formula	space group	theory	remark	K/μ	longitudinal sound velocity vL [km/s]	transverse wave speed cT [km/s]	average acoustic velocity [km/s]	θ_Debye [K]	minimum lattice thermal conductivity [W/(m K)]
MnAu6Al	I4/mmm	DFT-r2SCAN	metallic, and in good metals electrons carry most of the heat	7.10	3.30	1.14	1.29	150	0.47
MnSr2Te3	Pnma	r2SCAN+rVV10	-	1.86	3.47	1.94	2.16	201	0.40
MgZn2O3	Imm2	DFT-r2SCAN	-	3.20	6.47	3.04	3.42	447	1.3
C3Fe2Y2	C2/m	DFT-r2SCAN	metallic, and in good metals electrons carry most of the heat	1.99	6.13	3.36	3.75	472	1.3
Ba2BrP7	P21/m	r2SCAN+rVV10	-	1.81	4.04	2.28	2.53	256	0.55
Ag2CaSr2	P4/mbm	DFT-r2SCAN	metallic, and in good metals electrons carry most of the heat	2.24	3.22	1.70	1.90	177	0.36
Ga2Pt9Sb	P4/mmm	DFT-r2SCAN	metallic, and in good metals electrons carry most of the heat	3.49	4.19	1.91	2.15	257	0.72
K2NaMnF6	I4/mmm	r2SCAN+U	-	2.26	5.00	2.64	2.95	363	0.97
Si23Sn	Pm-3n	DFT-r2SCAN	metallic, and in good metals electrons carry most of the heat	1.68	7.89	4.54	5.04	535	1.2
CaLaPd6	P-6m2	DFT-r2SCAN	metallic, and in good metals electrons carry most of the heat	3.30	3.99	1.85	2.09	237	0.62
GeSiZr2	P21/m	DFT-r2SCAN	metallic, and in good metals electrons carry most of the heat	1.61	6.31	3.68	4.08	462	1.1
Pt5Sc4Ti	P4/mmm	DFT-r2SCAN	metallic, and in good metals electrons carry most of the heat	3.94	4.23	1.84	2.08	239	0.66